Computed values

MgNiO$_3$ (Pnma) | r2SCAN+U | hole effective mass along the b axis 1.4 m_0 | a-axis hole mass m$_h$,a 7.4 m_0 | hole effective mass along the c axis 10 m_0
PaNpVO$_6$ (P$\bar{3}$1c) | r2SCAN meta-GGA | effective hole mass parallel to the ab plane 4.0 m_0 | hole effective mass along the c axis 3.0 m_0
CuMgTi(PO$_4$)$_3$ (R3c) | r2SCAN meta-GGA | effective hole mass parallel to the ab plane 2.0 m_0 | hole effective mass along the c axis 13 m_0
C$_3$H$_6$Cl$_4$N$_3$O$_2$P$_3$ (Cmc2$_1$) | r2SCAN+rVV10 | hole effective mass along the c axis 6.2 m_0 | hole effective mass along the b axis 7.5 m_0
LiScSiO$_4$ (Pnma) | r2SCAN meta-GGA | hole effective mass along the b axis 1.3 m_0 | hole effective mass along the c axis 17 m_0 | a-axis hole mass m$_h$,a 37 m_0
Tl$_3$Dy$_3$PaS$_8$ (R$\bar{3}$m) | r2SCAN+rVV10 | effective hole mass parallel to the ab plane 34 m_0 | hole effective mass along the c axis 22 m_0
Cs$_2$SrCu$_2$H$_6$ (R$\bar{3}$m) | r2SCAN meta-GGA | effective hole mass parallel to the ab plane 5.1 m_0 | hole effective mass along the c axis 14 m_0
La$_6$MgSn$_2$S$_{14}$ (P3) | r2SCAN meta-GGA | effective hole mass parallel to the ab plane 1.8 m_0 | hole effective mass along the c axis 0.41 m_0
CaGa$_2$SiN$_4$ (I$\bar{4}$2m) | r2SCAN meta-GGA | effective hole mass parallel to the ab plane 1.1 m_0 | hole effective mass along the c axis 1.1 m_0
Gd$_2$Sc$_2$BI$_5$ (C2/m) | r2SCAN+rVV10 | hole effective mass along the b axis 0.56 m_0 | hole effective mass along the c axis 1.6 m_0 | effective mass of holes normal to the (100) plane 16 m_0
Ba3CrZr2O9 (C2/m) | r2SCAN+U | hole effective mass along [10$\bar{1}$] 4.0 m_0 | hole effective mass along the b axis 4.7 m_0 | m$_h$* at 19° from [101] 12 m_0
Na2WF6 (P42/mnm) | r2SCAN+U | effective hole mass parallel to the ab plane 16 m_0 | hole effective mass along the c axis 21 m_0
SrAl$_2$B$_{28}$ (P1) | r2SCAN meta-GGA | m$_h$* at 19° from [1$\bar{1}$0] 0.70 m_0 | m$_h$* (19° from c*) 1.3 m_0 | m$_h$* at 6° from [110] 4.7 m_0
CaLaMnFeO6 (Pc) | r2SCAN+U | hole effective mass along the b axis 0.81 m_0 | hole effective mass at 2 degrees from the crystallographic a direction 0.82 m_0 | m$_h$* (2° from c*) 1.8 m_0
SrMnGe$_2$S$_6$ (C2/c) | r2SCAN+rVV10 | hole effective mass at 14 degrees from the crystallographic a direction 1.3 m_0 | m$_h$* (14° from c*) 5.2 m_0 | hole effective mass along the b axis 22 m_0
In$_3$SbS$_6$ (P2$_1$/m) | r2SCAN+rVV10 | valence-band hole effective mass at an angle of 21° to the reciprocal axis a* 1.7 m_0 | hole effective mass along the b axis 1.8 m_0 | hole eff. mass (21° from c) 3.5 m_0
C$_{12}$H$_8$N$_6$ (P2$_1$/c) | r2SCAN+rVV10 | hole effective mass along the b axis 2.6 m_0 | a-axis hole mass m$_h$,a 11 m_0
NiPdPuO$_6$ (P$\bar{3}$1c) | r2SCAN+U | effective hole mass parallel to the ab plane 3.4 m_0 | hole effective mass along the c axis 16 m_0
AgCuZrS$_3$ (Cmcm) | r2SCAN meta-GGA | a-axis hole mass m$_h$,a 0.31 m_0 | hole effective mass along the c axis 1.1 m_0
Nb$_3$SeI$_3$Br$_4$ (P3m1) | r2SCAN+rVV10 | effective hole mass parallel to the ab plane 7.2 m_0 | hole effective mass along the c axis 7.9 m_0
MgGaIO$_6$ (P$\bar{3}$1c) | r2SCAN meta-GGA | effective hole mass parallel to the ab plane 18 m_0 | hole effective mass along the c axis 3.6 m_0
CaLaAuTe$_3$ (P2$_1$/m) | r2SCAN+rVV10 | hole effective mass along the b axis 0.19 m_0 | hole effective mass at 5 degrees from the crystallographic a direction 1.6 m_0 | m$_h$* (5° from c*) 12 m_0
CeCrSbO6 (P-31c) | r2SCAN+U | effective hole mass parallel to the ab plane 5.0 m_0 | hole effective mass along the c axis 9.3 m_0
C$_6$H$_{10}$Cl$_2$CuN$_{14}$ (P2$_1$/c) | r2SCAN+rVV10 | hole effective mass along the c axis 0.74 m_0 | hole effective mass along the b axis 1.9 m_0
ReNCl$_4$ (I4) | r2SCAN+rVV10 | effective hole mass parallel to the ab plane 1.6 m_0 | hole effective mass along the c axis 4.3 m_0
Sr2TiTaO6 (P-1) | r2SCAN+U | m$_h$* (7° from b*) 1.9 m_0 | m$_h$* at 9° from [10$\bar{1}$] 2.4 m_0 | m$_h$* at 5° from [101] 31 m_0
BiNiUO6 (P-3) | r2SCAN+U | effective hole mass parallel to the ab plane 1.9 m_0
K2Ni(H2P2O7)2·2H2O (P-1) | r2SCAN+U | m$_h$* at 15° from [011] 6.7 m_0 | m$_h$* at 13° from [01$\bar{1}$] 9.0 m_0
hannayite ((NH$_4$)$_2$Mg$_3$(HPO$_4$)$_4$·8H$_2$O) | r2SCAN+rVV10 | m$_h$* at 13° from [11$\bar{1}$] 15 m_0 | m$_h$* at 10° from [111] 27 m_0
C5H6N2O5 (P-1) | r2SCAN+rVV10 | m$_h$* at 18° from [11$\bar{1}$] 1.8 m_0 | m$_h$* at 8° from [101] 2.5 m_0 | m$_h$* at 10° from [1$\bar{1}$0] 4.3 m_0
Ca$_{11}$GaSb$_9$ (Iba2) | r2SCAN+rVV10 | hole effective mass along the b axis 0.36 m_0 | hole effective mass along the c axis 0.59 m_0 | a-axis hole mass m$_h$,a 0.62 m_0
C13H8Br3NO (P-1) | r2SCAN+rVV10 | m$_h$* at 12° from [1$\bar{1}$0] 2.3 m_0 | hole effective mass at 20 degrees from the crystallographic a direction 6.7 m_0 | m$_h$* (9° from c*) 22 m_0